| Formula | Space group | System | Method | Remark | Result |
|---|---|---|---|---|---|
| monoclinic C9H14BrNO | Cc | - | r2SCAN+rVV10 shifted to the HSE06 gap | - | refractive index n for 589 nm light polarised at 17° to the c axis 1.68; refractive index at 589 nm in a direction 23° from the a axis 1.74; index of refraction for b-polarized light (589 nm) 1.84 |
| orthorhombic Ca4PtSn3 | Pmm2 | - | DFT-r2SCAN | - | ε2^inter(0.5 eV) 16; ε2^inter(0.75 eV) 21; ε2^inter(1 eV) 14; ε2^inter(1.25 eV) 12; ε2^inter(1.5 eV) 11; ε2^inter(2 eV) 15 |
| fluorite-type PtIn2 | - | - | MACE-MPA-0 (machine-learned potential) | - | minimum optical phonon frequency ω_min at the Γ point (imaginary modes negative) 126.8 cm-1 |
| rhombohedral LuHCl | R-3m | valence-band holes | HSE06+SOC | - | peak thermoelectric power factor per relaxation time at 300 K 0.29 ×10¹⁰ W/(m K² s); peak thermoelectric power factor per relaxation time at 600 K 0.82 ×10¹⁰ W/(m K² s); peak thermoelectric power factor per relaxation time at 900 K 1.4 ×10¹⁰ W/(m K² s) |
| orthorhombic Ba2SrS3 | Immm | - | r2SCAN+rVV10 | - | shear elastic modulus 28.9 GPa; Young modulus 72.3 GPa; Poisson ratio 0.25; crystal density 4.11 g/cm³; B 48.6 GPa; A^U 0.83 |
| CaTiIrAl | F-43m | - | mBJ+SOC | doubtful | hole eff. mass (directional harmonic avg.) 0.848 m_e |
| tetragonal SrPtAl2Ge | I4mm | - | DFT-r2SCAN | - | Bader volume averaged over Sr sites 17.9 Å3; Bader volume averaged over Pt sites 35.4 Å3; Bader volume averaged over Al sites 8.8 Å3; Bader volume averaged over Ge sites 29.8 Å3 |
| CrB-type YGe | - | +0.8% (001) biaxial strain | HSEsol | - | near-Fermi-level density of states (DOS, window half-width ≈ 0.2 eV) 0.380 states/eV per atom; average Fermi velocity 5.849 10⁵ m/s; strain energy per atom 1.897 meV atom⁻¹; half-trace of the in-plane stress tensor (compression negative) 1.577 GPa |
| Pt9As8 | Fm-3m | (331) surface | r2SCAN+rVV10 | - | γ_surf 1.22 J m-2 |
| rhombohedral MgHf(SO4)3 | R3c | (01-12) surface plane | DFT-r2SCAN | may be polar | γ_surf 0.70 J m-2 |
| cubic LuNbCo4 | F-43m | - | DFT-PBEsol | - | average volume per atom 12.9 Å^3/atom |
| monoclinic OsHBr2Cl4 | C2/m | - | HSE06+D3 | - | maximum site-projected spin moment 2.086 μ_B |
| orthorhombic CsPd2Bi | Pmmn | - | r2SCAN+rVV10 | - | resistivity–mean free path product along the worst axis 287 ×10⁻¹⁶ Ω m² |
| cubic Na3AgBr4 | Pm-3m | - | r2SCAN+rVV10 | - | energy above the convex hull 6 meV atom⁻¹; cohesive energy of the solid 3.02 eV atom⁻¹; crystal density 4.13 g/cm³ |
| monoclinic Cu2InSe3 | Cc | - | DFT-r2SCAN | - | stiffness coefficient c11 101 GPa; stiffness coefficient c12 50.6 GPa; stiffness coefficient c13 46.5 GPa; stiffness coefficient c22 99.1 GPa; stiffness coefficient c23 47.4 GPa; stiffness coefficient c33 103 GPa |
| MgRh2Ga | Fm-3m | - | DFT-r2SCAN | - | ε2^inter(0.5 eV) 14; ε2^inter(0.75 eV) 15; ε2^inter(1 eV) 15; ε2^inter(1.25 eV) 15; ε2^inter(1.5 eV) 15; ε2^inter(2 eV) 15 |